Calculated properties

Calculations on LuRh3C in Pm-3m with HSE06 with spin–orbit coupling yield a undoped Seebeck coefficient with scattering by density of states (300 K) of 54 μV/K, a undoped Seebeck coefficient with scattering by density of states (600 K) of 84 μV/K and a undoped Seebeck coefficient with scattering by density of states (900 K) of 64 μV/K.
With r²SCAN+rVV10, we obtain for La4SnSbO in Cmcm an electrons per atom (filled shells, Sn 5p) of 3.0, a band centre from the Fermi level (filled shells, Sn 5p) of -1.55 eV, an electrons per atom (filled shells, Sb 5s) of 1.5, a band centre from the Fermi level (filled shells, Sb 5s) of -9.25 eV, an electrons per atom (filled shells, Sb 5p) of 3.7 and a band centre from the Fermi level (filled shells, Sb 5p) of -2.48 eV.
With r²SCAN, we obtain for Mn4AlGeC2 in P-6m2 a plasma frequency of 2.90 eV, a rms Fermi velocity of 2.76 ×10⁵ m/s, a resistivity times mean free path of 18.9 ×10⁻¹⁶ Ω m², a lowest plasma frequency of 2.28 eV, a highest plasma frequency of 3.17 eV and a resistivity times mean free path along best axis of 16.2 ×10⁻¹⁶ Ω m².
With r²SCAN+rVV10, we obtain for the Ta2C(10-10) (P-3m1)/VP(10-10) (P63/mmc) interface a work of separation of 3.93 J/m², a shortest distance across of 2.27 Å and a contact potential of -0.72 eV.